compound, symmetry, case, theory, remark, result
calcium magnesium telluride (Ca5MgTe6), C2/m, substitutional lithium impurity at the magnesium site, DFT-HSE06, -, E(0/−) - E_VBM 0.04 eV; E_CBM - E(0/−) 2.34 eV
baddeleyite-type HfO2, -, fluorine–sulfur complex (F_i–S_O), DFT-HSE06, S_O–F_i can rearrange into a lower defect, E(2+/+) - E_VBM 1.76 eV; E_CBM - E(2+/+) 3.92 eV; E(+/−) - E_VBM 2.74 eV; E_CBM - E(+/−) 2.95 eV
ordered Sb2Se1.5S1.5, Pmc2_1, "vacancy on the selenium sublattice, Wyckoff position 2a (0, 0.05, 0.69)", DFT-HSE06, further charges may be stable, E(2+/0) - E_VBM 1.09 eV; E_CBM - E(2+/0) 0.40 eV
lanthanum beryllium aluminum sulfide (La3BeAlS7), P6_3, substitutional nickel impurity at the aluminum site, DFT-HSE06, -, E(+/0) - E_VBM 0.01 eV; E_CBM - E(+/0) 3.00 eV; E(0/−) - E_VBM 0.12 eV; E_CBM - E(0/−) 2.89 eV; E(−/2−) - E_VBM 2.26 eV; E_CBM - E(−/2−) 0.74 eV
zircon O4ScV, -, scandium self-interstitial, r2SCAN with HSE06 band edges, further charges may be stable, E(3+/2+) - E_VBM 2.76 eV; E_CBM - E(3+/2+) 1.40 eV; E(2+/+) - E_VBM 3.15 eV
ordered BeTe0.6Se0.4, I-4m2, "substitutional cobalt impurity at the beryllium site, site multiplicity 4, Wyckoff letter e, coordinates 0 0 0.2", r2SCAN with HSE06 band edges, further charges may be stable, E(0/−) - E_VBM 1.77 eV; E_CBM - E(0/−) 0.89 eV
lithium niobium chloride (LiNb6Cl19), Pmma, "substitutional oxygen impurity at the chlorine site, 4j, frac. coords. 0.05 0.5 0.34", DFT-HSE06, -, E(+/0) - E_VBM 0.06 eV; E_CBM - E(+/0) 1.62 eV; E(0/−) - E_VBM 1.21 eV; E_CBM - E(0/−) 0.47 eV
mercury cadmium telluride (HgCd2Te3), Cmc2_1, substitutional lithium impurity at the cadmium site, DFT-HSE06, -, E(0/−) - E_VBM 0.04 eV; E_CBM - E(0/−) 1.02 eV
AsCa3N, Pnma, vacancy on the arsenic sublattice, DD-RSH-CAM, further charges may be stable, E(3+/2+) - E_VBM 0.11 eV; E_CBM - E(3+/2+) 1.81 eV; E(2+/+) - E_VBM 0.61 eV; E_CBM - E(2+/+) 1.31 eV; E(+/0) - E_VBM 1.92 eV; E_CBM - E(+/0) 0.00 eV
alpha-BeO, -, substitutional lithium impurity at the beryllium site, PBE0, -, E(+/0) - E_VBM 0.47 eV; E(0/−) - E_VBM 1.26 eV
Mg2GaPN4, Pmn21, Zn on Ga's site, r2SCAN with HSE06 band edges, further charges may be stable, E(0/−) - E_VBM 0.89 eV; E_CBM - E(0/−) 3.16 eV
ordered Hg0.25Zn0.75Se, Pmn2_1, substitutional lithium impurity at the mercury site, DFT-HSE06, -, E(0/−) - E_VBM 0.06 eV; E_CBM - E(0/−) 1.63 eV
C, Fd-3m, silicon–phosphorus complex (Si_C–P_C), DFT-r2SCAN, the host may rearrange around P_C–Si_C(-3), E(−/3−) - E_VBM 4.48 eV
calcium titanium oxide (Ca3Ti2O7), Cmc2_1, "vacancy on the oxygen sublattice, Wyckoff position 4a (0, 0.32, 0.55)", DFT-HSE06, further charges may be stable, E(2+/+) - E_VBM 4.05 eV; E_CBM - E(2+/+) 0.01 eV; E(+/0) - E_VBM 4.06 eV; E_CBM - E(+/0) 0.00 eV
4H-SiC, P63mc, N on C's site next to a vacancy of Si, DFT-r2SCAN, N_C–v_Si can rearrange into a lower defect, E(+/0) - E_VBM -0.17 eV; E(0/−) - E_VBM 1.05 eV; E(−/2−) - E_VBM 1.95 eV; E(2−/3−) - E_VBM 2.35 eV
MgO, Fm-3m, Al on Mg's site next to N on O's site, PBE0, Al_Mg–N_O(+4) may not be converged, E(4+/2+) - E_VBM 0.52 eV
norsethite BaC2MgO6, R-3c, barium self-interstitial, DD-RSH-CAM, further charges may be stable, E(2+/+) - E_VBM 6.29 eV; E_CBM - E(2+/+) 2.77 eV
barium silver sulfide (BaAg2S2), P-3m1, substitutional lanthanum impurity at the barium site, r2SCAN with HSE06 band edges, -, E(+/0) - E_VBM 1.95 eV; E_CBM - E(+/0) 0.01 eV
CuNb3O8, P21/c, Dy on Cu's site, r2SCAN with HSE06 band edges, further charges may be stable; 4f levels left out, E(2+/+) - E_VBM 1.47 eV; E_CBM - E(2+/+) 0.31 eV
barium titanium tin oxide (Ba2TiSnO6), Fm-3m, substitutional potassium impurity at the barium site, DD-RSH-CAM, further charges may be stable, E(0/−) - E_VBM 1.15 eV; E_CBM - E(0/−) 4.43 eV
m-O2Zr, -, hydrogen–niobium complex (H_i–Nb_Zr), PBE0, -, E(2+/+) - E_VBM 3.97 eV; E(+/0) - E_VBM 4.02 eV; E(0/−) - E_VBM 4.58 eV; E(−/2−) - E_VBM 5.15 eV
O4SiZr, I4_1/amd, substitutional nitrogen impurity at the oxygen site, PBE0, the host may rearrange around N_O(+4), E(4+/2+) - E_VBM 1.46 eV
SrGaTaO5, C2/c, Ga on Ta's site, r2SCAN with HSE06 band edges, -, E(−/2−) - E_VBM 1.82 eV; E_CBM - E(−/2−) 3.41 eV
spinel AgIn5S8, -, silver self-interstitial, r2SCAN with HSE06 band edges, -, E(+/0) - E_VBM 0.94 eV; E_CBM - E(+/0) 0.01 eV
CaMgO6Si2, C2/c, substitutional aluminum impurity at the silicon site, DFT-HSE06, -, E(0/−) - E_VBM 1.55 eV; E_CBM - E(0/−) 4.95 eV
BaGeO6Te, P312, vacancy on the tellurium sublattice, r2SCAN with HSE06 band edges, further charges may be stable, E(3+/2+) - E_VBM 0.92 eV; E_CBM - E(3+/2+) 4.11 eV; E(2+/+) - E_VBM 2.13 eV; E_CBM - E(2+/+) 2.89 eV; E(+/0) - E_VBM 2.37 eV; E_CBM - E(+/0) 2.66 eV
ordered MgTe0.5Se0.5, I-42d, selenium self-interstitial, r2SCAN+rVV10 with HSE06 band edges, further charges may be stable, E(+/0) - E_VBM 0.60 eV; E_CBM - E(+/0) 2.67 eV; E(0/2−) - E_VBM 2.56 eV; E_CBM - E(0/2−) 0.71 eV
Mg2O4Si, P-3m1, substitutional aluminum impurity at the silicon site, r2SCAN with HSE06 band edges, further charges may be stable, E(0/−) - E_VBM 2.08 eV; E_CBM - E(0/−) 4.59 eV
barium selenide (BaSe2), C2/c, substitutional antimony impurity at the selenium site, DD-RSH-CAM, further charges may be stable, E(+/−) - E_VBM 1.10 eV; E_CBM - E(+/−) 0.89 eV
barium sulfide (BaS2), C2/c, substitutional bromine impurity at the sulfur site, r2SCAN+rVV10 with HSE06 band edges, -, E(+/0) - E_VBM 1.53 eV; E_CBM - E(+/0) 1.18 eV; E(0/−) - E_VBM 1.71 eV; E_CBM - E(0/−) 1.00 eV
AsFSrZn, P4/nmm, vacancy on the fluorine sublattice, r2SCAN with HSE06 band edges, -, E(+/0) - E_VBM 1.45 eV; E_CBM - E(+/0) 0.06 eV
ordered CaSe0.2S0.8, C2/m, "substitutional fluorine impurity at the sulfur site, crystallographic site 4i, (x, y, z) = (0.4, 0, 0.1)", DFT-HSE06, -, E(+/0) - E_VBM 3.18 eV; E_CBM - E(+/0) 0.05 eV